tetragonal intermetallic Zr2Sn (#140)
functional: PBEsol
unit cell volume: 266.8 Å³
number of formula units Z: 4
volume per atom: 22.24 Å³

trigonal magnesium zinc sulfide MgZn2S3 (#156)
functional: PBEsol
cell volume (12 atoms): 243.6 Å³

orthorhombic cesium lithium iodide Cs3Li2I5 (#44)
functional: MS-PBEl
unit cell volume: 936.2 Å³
number of formula units Z: 2

Sr2Mn2PdSb4 (P4mm)
functional: r2SCAN
unit cell volume: 235.7 Å³
number of formula units Z: 1

orthorhombic Ti8VReOs2B12 (#47)
functional: PBEsol
volume of the unit cell: 235.4 Å³
number of atoms in the cell: 24

hexagonal yttrium ruthenium silicide YRu3Si2 (#191)
functional: PBEsol
cell volume: 94.52 Å³
number of formula units Z: 1

orthorhombic BaAg2SiSe2Te2 (#42)
functional: HSE06
cell volume (32 atoms): 941.4 Å³
volume per atom: 29.42 Å³

Ga3PAs2 (P3m1)
functional: PET-OMat-S (machine-learned potential)
volume of the conventional unit cell: 136.9 Å³
number of formula units Z: 1